Compound & Space group & Functional & Remark & Result \\
\hline
Li2BaSi & Pmmn & r²SCAN+rVV10 & - & cell volume 195.6 Å³; number of formula units Z 2; volume per atom 24.45 Å³ \\
monoclinic Cu$_{7}$Zr$_{2}$ & C2/m, No. 12 & r2SCAN meta-GGA & - & volume of the conventional unit cell 247.5 Å³; number of atoms in the cell 18 \\
hexagonal CuDyGe & P6$_{3}$mc, No. 186 & SCAN & - & conventional cell volume (Z = 2) 109.3 Å³ \\
rhombohedral ZnCd$_{6}$S$_{7}$ & R3m, No. 160 & DFT-LDA & - & cell volume V (hexagonal axes, 42 atoms) 989.2 Å³ \\
cubic InCsCl$_{3}$ & Fm$\bar{3}$m, No. 225 & SCAN+rVV10 & - & conventional cell volume (40 atoms) 1294 Å³ \\
orthorhombic Ni$_{2}$Co$_{2}$AsP$_{3}$ & Pmm2, No. 25 & DFT (PBEsol) & - & unit cell volume 98.64 Å³; number of formula units Z 1 \\
HfRuCoSi & F-43m & HSE06 hybrid DFT & - & volume of the conventional unit cell (16 atoms) 224.8 Å³ \\
hexagonal KCuHfC$_{3}$N$_{6}$ & P6$_{3}$, No. 173 & r²SCANh & - & cell volume (24 atoms) 335.5 Å³ \\
cubic Co$_{2}$MgO$_{4}$ & Fd$\bar{3}$m, No. 227 & DFT (PBEsol) & - & volume of the conventional unit cell (Z = 8) 529.7 Å³ \\
orthorhombic MnV$_{2}$Ta & Immm, No. 71 & r2SCAN meta-GGA & - & cell volume (8 atoms) 109.6 Å³ \\
tetragonal Pd$_{15}$MnMg$_{4}$ & P4/mmm, No. 123 & r2SCAN meta-GGA & - & cell volume V 302.6 Å³; number of formula units Z 1 \\
cubic Hg$_{3}$Ti$_{3}$O & Fd$\bar{3}$m, No. 227 & r²SCAN+rVV10 & - & cell volume (Z = 16) 1855 Å³ \\
monoclinic HgAu$_{2}$SiS$_{3}$Se & Cm, No. 8 & MACE-MPA-0 (machine-learned potential) & - & unit-cell volume (16 atoms) 403.2 Å³ \\
orthorhombic Fe$_{2}$O$_{5}$ & Imm2, No. 44 & r²SCAN+U & - & unit-cell volume (Z = 2) 164.6 Å³ \\
tetragonal W$_{2}$TaGeSi$_{5}$ & I4mm, No. 107 & r2SCAN meta-GGA & - & unit cell volume 252.2 Å³; number of formula units Z 2 \\
L12 ZnPt$_{3}$ & - & PET-OMat-S (machine-learned potential) & - & cell volume (4 atoms) 60.59 Å³; volume per atom 15.15 Å³ \\
monoclinic Hg$_{3}$PbLi$_{2}$Cl$_{12}$ & C2/m, No. 12 & HSE06+D3 & - & unit-cell volume (36 atoms) 887.4 Å³; volume per atom 24.65 Å³ \\
CsVI3 & P63/mmc & MACE-MPA-0 (machine-learned potential) & not the ground state & cell volume (10 atoms) 412.2 Å³ \\
MnNi2Pt3 & P4/mmm & r2SCAN meta-GGA & - & cell volume V (12 atoms) 163.4 Å³ \\
orthorhombic ZrOHCl & Pmm2, No. 25 & DFT (PBE) & - & volume of the conventional unit cell (4 atoms) 57.10 Å³; volume per atom 14.27 Å³ \\
orthorhombic Ca$_{2}$SrSSe$_{2}$ & Immm, No. 71 & PET-OMat-S (machine-learned potential) & - & unit cell volume 323.8 Å³; number of atoms in the cell 12 \\
tetragonal CuCoAl$_{2}$ & P4/mmm, No. 123 & PET-OMat-S (machine-learned potential) & - & cell volume 49.76 Å³; number of formula units Z 1 \\
cubic Ni$_{4}$RhTa & F$\bar{4}$3m, No. 216 & optB88-vdW & - & volume of the conventional unit cell 294.3 Å³; number of atoms in the cell 24 \\
half-Heusler RuNbSb & - & r²SCAN+rVV10 & - & unit cell volume 232.1 Å³; number of formula units Z 4 \\